DFT results

- I1 Mn1 O2 Sr1 [Cmcm]: r2SCAN+U rigidity modulus 25 GPa, elastic modulus 64 GPa
- Co1 Mn1 Si4 [P4/mmm]: r²SCAN rigidity modulus 132 GPa, elastic modulus 320 GPa
- Ba5LaTh25P32 [P2/m]: r²SCAN rigidity modulus 48 GPa, elastic modulus 121 GPa
- Ca3 Ge4 Zn2 [C2/m]: r²SCAN rigidity modulus 40.6 GPa, elastic modulus 99.2 GPa, Poisson's ratio (μ) 0.22, crystal density 4.72 g/cc, bulk modulus −V(∂P/∂V) 58.9 GPa, universal anisotropy index A^U 0.48
- Al1 Ni9 Ti2 [P4/mmm]: r²SCAN rigidity modulus 105 GPa, elastic modulus 269 GPa, Poisson's ratio (μ) 0.29, crystal density 8.03 g/cc, bulk modulus −V(∂P/∂V) 211 GPa, universal anisotropy index A^U 0.84
- MnNb3S6 [P6322]: r²SCAN rigidity modulus 51.9 GPa, elastic modulus 127 GPa, Poisson's ratio (μ) 0.22, crystal density 4.73 g/cc, bulk modulus −V(∂P/∂V) 70.0 GPa, universal anisotropy index A^U 0.74 [lab value: density 4.78 g/cm³ (X-ray)]
- Cs1 Mg2 P3 Zn2 [Pmmm]: r²SCAN rigidity modulus 25.2 GPa, elastic modulus 61.7 GPa, Poisson's ratio (μ) 0.23, crystal density 3.62 g/cc, bulk modulus −V(∂P/∂V) 35.8 GPa, universal anisotropy index A^U 1.1
- H2 K1 O3 P1 S1 [Cm]: r²SCAN rigidity modulus 14.9 GPa, elastic modulus 37.4 GPa, Poisson's ratio (μ) 0.26, crystal density 2.20 g/cc, bulk modulus −V(∂P/∂V) 25.0 GPa, universal anisotropy index A^U 0.99
- S3 Ta1 Ti1 [P2_1/m]: r²SCAN rigidity modulus 53.8 GPa, elastic modulus 134 GPa, Poisson's ratio (μ) 0.25, crystal density 6.09 g/cc, bulk modulus −V(∂P/∂V) 87.9 GPa, universal anisotropy index A^U 0.61
- Ru5 Ta4 V1 [P4/mmm]: r²SCAN rigidity modulus 78.8 GPa, elastic modulus 215 GPa, Poisson's ratio (μ) 0.36, crystal density 13.9 g/cc, bulk modulus −V(∂P/∂V) 261 GPa, universal anisotropy index A^U 0.30
- Bi1 Cs2 S3 Tl1 [Pnma]: r2SCAN+rVV10 rigidity modulus 5 GPa, elastic modulus 13 GPa
- Cu3 Ge4 Mg1 O12 [Pmma]: r2SCAN+U rigidity modulus 32 GPa, elastic modulus 80 GPa
- Fe2 Ga9 Sr1 [P6/mmm]: r²SCAN rigidity modulus 53.6 GPa, elastic modulus 132 GPa, Poisson's ratio (μ) 0.23, crystal density 6.63 g/cc, bulk modulus −V(∂P/∂V) 79.8 GPa, universal anisotropy index A^U 0.15
- NbOI3 [C2]: r2SCAN+rVV10 rigidity modulus 11.1 GPa, elastic modulus 27.5 GPa, Poisson's ratio (μ) 0.24, crystal density 5.19 g/cc, bulk modulus −V(∂P/∂V) 15.8 GPa, universal anisotropy index A^U 1.6
- Ca2 Rh1 Ru1 Si2 [P-4m2]: r²SCAN rigidity modulus 53.8 GPa, elastic modulus 132 GPa, Poisson's ratio (μ) 0.22, crystal density 4.77 g/cc, bulk modulus −V(∂P/∂V) 70.2 GPa, universal anisotropy index A^U 1.2
- Ca2 Ga2 Si1 [C2/m]: r²SCAN rigidity modulus 40.5 GPa, elastic modulus 96.7 GPa, Poisson's ratio (μ) 0.19, crystal density 3.54 g/cc, bulk modulus −V(∂P/∂V) 51.5 GPa, universal anisotropy index A^U 0.47